Computed values

[HSE06 + SOC] Ag3SbS4 (space group I-42m), electrons: Seebeck coefficient (1e+18 cm⁻³ doping, 900 K) = -432 μV/K, Seebeck coefficient (1e+19 cm⁻³ doping, 900 K) = -243 μV/K, Seebeck coefficient (1e+20 cm⁻³ doping, 900 K) = -105 μV/K
[HSE06 + SOC] Rb2HgO2 (space group I4/mmm), p-type carriers: Seebeck coefficient (1e+18 cm⁻³ doping, 900 K) = 857 μV/K, Seebeck coefficient (1e+19 cm⁻³ doping, 900 K) = 659 μV/K, Seebeck coefficient (1e+20 cm⁻³ doping, 900 K) = 461 μV/K, Seebeck coefficient (1e+21 cm⁻³ doping, 900 K) = 264 μV/K
[r2SCAN + SOC] Sb2S3 (space group P-1), p-type carriers: Seebeck coefficient (1e+18 cm⁻³ doping, 900 K) = 708 μV/K, Seebeck coefficient (1e+19 cm⁻³ doping, 900 K) = 510 μV/K, Seebeck coefficient (1e+20 cm⁻³ doping, 900 K) = 314 μV/K, Seebeck coefficient (1e+21 cm⁻³ doping, 900 K) = 132 μV/K
[HSE06 + SOC] MgP2 (space group Cmce), CB electrons: Seebeck coefficient (1e+18 cm⁻³ doping, 900 K) = -490 μV/K, Seebeck coefficient (1e+19 cm⁻³ doping, 900 K) = -303 μV/K, Seebeck coefficient (1e+20 cm⁻³ doping, 900 K) = -173 μV/K
[r2SCAN + SOC] C7H9N2NaO6 (space group P-1), p-type carriers (remark: The undoped crystal's own electrons and holes change the coefficient by 10 μV/K or more up to 10¹⁸ per cm³ at 900 K, and the second set's often at heavier doping and lower temperature too. Those values hang on the gap, and on giving electrons and holes the same relaxation time. r2SCAN usually makes a gap too narrow. HSE06 gives these bands a gap of 2.17 eV; The holes are so heavy that they may hop rather than move in bands, which the calculation assumes): Seebeck coefficient (1e+18 cm⁻³ doping, 900 K) = 745 μV/K, Seebeck coefficient (1e+19 cm⁻³ doping, 900 K) = 561 μV/K, Seebeck coefficient (1e+20 cm⁻³ doping, 900 K) = 362 μV/K, Seebeck coefficient (1e+21 cm⁻³ doping, 900 K) = 154 μV/K
[HSE06 + SOC] Ba2BiSbS5 (space group Cmc21), electrons: Seebeck coefficient (1e+18 cm⁻³ doping, 900 K) = 27 μV/K, Seebeck coefficient (1e+19 cm⁻³ doping, 900 K) = -14 μV/K, Seebeck coefficient (1e+20 cm⁻³ doping, 900 K) = -163 μV/K, Seebeck coefficient (1e+21 cm⁻³ doping, 900 K) = -76 μV/K
[HSE06 + SOC] BaGeTeO6 (space group P-6c2), CB electrons: Seebeck coefficient (1e+18 cm⁻³ doping, 900 K) = -550 μV/K, Seebeck coefficient (1e+19 cm⁻³ doping, 900 K) = -353 μV/K, Seebeck coefficient (1e+20 cm⁻³ doping, 900 K) = -170 μV/K
[r2SCAN + SOC] gamma-Sr2GeSe4, CB electrons: Seebeck coefficient (1e+18 cm⁻³ doping, 900 K) = -544 μV/K, Seebeck coefficient (1e+19 cm⁻³ doping, 900 K) = -347 μV/K, Seebeck coefficient (1e+20 cm⁻³ doping, 900 K) = -165 μV/K, Seebeck coefficient (1e+21 cm⁻³ doping, 900 K) = -38 μV/K
[HSE06 + SOC] Sc2(SeO3)3 (space group P6_3/m), p-type carriers (remark: The holes are so heavy that they may hop rather than move in bands, which the calculation assumes): Seebeck coefficient (1e+18 cm⁻³ doping, 900 K) = 833 μV/K, Seebeck coefficient (1e+19 cm⁻³ doping, 900 K) = 635 μV/K, Seebeck coefficient (1e+20 cm⁻³ doping, 900 K) = 436 μV/K, Seebeck coefficient (1e+21 cm⁻³ doping, 900 K) = 236 μV/K
[HSE06 + SOC] Y2Ge2O7 (space group P4_32_12), CB electrons: Seebeck coefficient (1e+18 cm⁻³ doping, 900 K) = -540 μV/K, Seebeck coefficient (1e+19 cm⁻³ doping, 900 K) = -343 μV/K, Seebeck coefficient (1e+20 cm⁻³ doping, 900 K) = -162 μV/K
[HSE06 + SOC] Rb2TeI6 (space group Fm-3m), CB electrons: Seebeck coefficient (1e+18 cm⁻³ doping, 900 K) = -592 μV/K, Seebeck coefficient (1e+19 cm⁻³ doping, 900 K) = -394 μV/K, Seebeck coefficient (1e+20 cm⁻³ doping, 900 K) = -204 μV/K, Seebeck coefficient (1e+21 cm⁻³ doping, 900 K) = -50 μV/K
[r2SCAN + SOC] Ge2TeS (space group P21/m), electrons (remark: The undoped crystal's own electrons and holes change the coefficient by 10 μV/K or more up to 10¹⁸ per cm³ at 600 K and up to 10¹⁹ at 900 K, and the second set's often at heavier doping and lower temperature too. Those values, of which some even have their sign reversed, hang on the gap, and on giving electrons and holes the same relaxation time. r2SCAN usually makes a gap too narrow. HSE06 gives these bands a gap of 0.83 eV): Seebeck coefficient (1e+19 cm⁻³ doping, 900 K) = -371 μV/K, Seebeck coefficient (1e+20 cm⁻³ doping, 900 K) = -290 μV/K, Seebeck coefficient (1e+21 cm⁻³ doping, 900 K) = -153 μV/K
[HSE06 + SOC] KZnPO4 (space group Pna2_1), CB electrons: Seebeck coefficient (1e+18 cm⁻³ doping, 900 K) = -546 μV/K, Seebeck coefficient (1e+19 cm⁻³ doping, 900 K) = -349 μV/K, Seebeck coefficient (1e+20 cm⁻³ doping, 900 K) = -166 μV/K
[r2SCAN + SOC] ReO2F3 (space group P2_1/c), p-type carriers (remark: The holes are so heavy that they may hop rather than move in bands, which the calculation assumes): Seebeck coefficient (1e+18 cm⁻³ doping, 900 K) = 886 μV/K, Seebeck coefficient (1e+19 cm⁻³ doping, 900 K) = 688 μV/K, Seebeck coefficient (1e+20 cm⁻³ doping, 900 K) = 490 μV/K, Seebeck coefficient (1e+21 cm⁻³ doping, 900 K) = 290 μV/K
[HSE06 + SOC] SrMg2Sb2 (space group P-3m1), CB electrons: Seebeck coefficient (1e+18 cm⁻³ doping, 900 K) = -646 μV/K, Seebeck coefficient (1e+19 cm⁻³ doping, 900 K) = -449 μV/K, Seebeck coefficient (1e+20 cm⁻³ doping, 900 K) = -255 μV/K, Seebeck coefficient (1e+21 cm⁻³ doping, 900 K) = -88 μV/K
[HSE06 + SOC] BaMg2Al2N4 (space group Cm), p-type carriers: Seebeck coefficient (1e+18 cm⁻³ doping, 900 K) = 775 μV/K, Seebeck coefficient (1e+19 cm⁻³ doping, 900 K) = 576 μV/K, Seebeck coefficient (1e+20 cm⁻³ doping, 900 K) = 380 μV/K, Seebeck coefficient (1e+21 cm⁻³ doping, 900 K) = 198 μV/K
[HSE06 + SOC] HgZn3S4 (space group Pmn21), electrons: Seebeck coefficient (1e+18 cm⁻³ doping, 900 K) = -428 μV/K, Seebeck coefficient (1e+19 cm⁻³ doping, 900 K) = -236 μV/K, Seebeck coefficient (1e+20 cm⁻³ doping, 900 K) = -86 μV/K
[r2SCAN + SOC] Ag2SnTeSe2 (space group Cmc21), holes (remark: The undoped crystal's own electrons and holes change the coefficient by 10 μV/K or more up to 10¹⁸ per cm³ at 300 K, up to 10¹⁹ at 600 K and up to 10²⁰ at 900 K, and the second set's often at heavier doping and lower temperature too. Those values, of which some even have their sign reversed, hang on the gap, and on giving electrons and holes the same relaxation time. r2SCAN usually makes a gap too narrow. HSE06 gives these bands a gap of 0.63 eV): Seebeck coefficient (1e+18 cm⁻³ doping, 900 K) = -102 μV/K, Seebeck coefficient (1e+19 cm⁻³ doping, 900 K) = 4 μV/K, Seebeck coefficient (1e+20 cm⁻³ doping, 900 K) = 263 μV/K, Seebeck coefficient (1e+21 cm⁻³ doping, 900 K) = 130 μV/K
[r2SCAN + SOC] AuSbO3 (space group C2/m), CB electrons (remark: The undoped crystal's own electrons and holes change the coefficient by 10 μV/K or more up to 10²⁰ per cm³ at 300 K, up to 10²⁰ at 600 K and up to 10²⁰ at 900 K, and the second set's often at heavier doping and lower temperature too. Those values hang on the overlap, and on giving electrons and holes the same relaxation time. r2SCAN can close a real gap. HSE06 gives these bands a gap of 0.44 eV): Seebeck coefficient (1e+18 cm⁻³ doping, 900 K) = -33 μV/K, Seebeck coefficient (1e+19 cm⁻³ doping, 900 K) = -36 μV/K, Seebeck coefficient (1e+20 cm⁻³ doping, 900 K) = -61 μV/K, Seebeck coefficient (1e+21 cm⁻³ doping, 900 K) = -49 μV/K
[HSE06 + SOC] AlNb3(PO4)6 (space group R3), CB electrons (remark: The electrons are so heavy that they may hop rather than move in bands, which the calculation assumes): Seebeck coefficient (1e+18 cm⁻³ doping, 900 K) = -801 μV/K, Seebeck coefficient (1e+19 cm⁻³ doping, 900 K) = -603 μV/K, Seebeck coefficient (1e+20 cm⁻³ doping, 900 K) = -404 μV/K, Seebeck coefficient (1e+21 cm⁻³ doping, 900 K) = -206 μV/K
[HSE06 + SOC] Ba2YInSe5 (space group Cmc2_1), p-type carriers: Seebeck coefficient (1e+18 cm⁻³ doping, 900 K) = 664 μV/K, Seebeck coefficient (1e+19 cm⁻³ doping, 900 K) = 467 μV/K, Seebeck coefficient (1e+20 cm⁻³ doping, 900 K) = 274 μV/K, Seebeck coefficient (1e+21 cm⁻³ doping, 900 K) = 107 μV/K
[r2SCAN + SOC] Dy2O2(SO4) (space group C2/c), p-type carriers: Seebeck coefficient (1e+18 cm⁻³ doping, 900 K) = 849 μV/K, Seebeck coefficient (1e+19 cm⁻³ doping, 900 K) = 651 μV/K, Seebeck coefficient (1e+20 cm⁻³ doping, 900 K) = 452 μV/K, Seebeck coefficient (1e+21 cm⁻³ doping, 900 K) = 252 μV/K
[r2SCAN + SOC] Zn4InAs3 (space group R-3m), CB electrons (remark: The undoped crystal's own electrons and holes change the coefficient by 10 μV/K or more up to 10²¹ per cm³ at 300 K, up to 10²¹ at 600 K and up to 10²¹ at 900 K, and the second set's often at heavier doping and lower temperature too. Those values hang on the overlap, and on giving electrons and holes the same relaxation time. r2SCAN can close a real gap. HSE06 gives these bands no gap): Seebeck coefficient (1e+18 cm⁻³ doping, 900 K) = -17 μV/K, Seebeck coefficient (1e+19 cm⁻³ doping, 900 K) = -17 μV/K, Seebeck coefficient (1e+20 cm⁻³ doping, 900 K) = -19 μV/K, Seebeck coefficient (1e+21 cm⁻³ doping, 900 K) = -29 μV/K
[HSE06 + SOC] SrGe3S4 (space group Pm), CB electrons: Seebeck coefficient (1e+18 cm⁻³ doping, 900 K) = -527 μV/K, Seebeck coefficient (1e+19 cm⁻³ doping, 900 K) = -331 μV/K, Seebeck coefficient (1e+20 cm⁻³ doping, 900 K) = -140 μV/K